DFT results

With r²SCAN, we obtain for a disordered solid solution of InxV1−xN (x = 0.625) (P6_3mc, no. 186) (remark: The cell didn't keep the structure that is given, since its atoms moved up to 0.9 Å from their sites, so its values are those of a distorted form) a mean absolute spin magnetic moment within V atomic spheres of 1.02 μ_B.
Calculations on a disordered solid solution of Ca(VxSc1−x)2O4 (x = 0.75) (P2_1/c, no. 14) with r2SCAN+U yield a mean absolute spin magnetic moment within V atomic spheres of 1.50 μ_B.
With r2SCAN+U, we obtain for a random alloy of GdV0.625Ga0.375O3 (Pnma) a mean absolute spin magnetic moment within Gd atomic spheres of 6.85 μ_B and a mean absolute spin magnetic moment within V atomic spheres of 1.50 μ_B.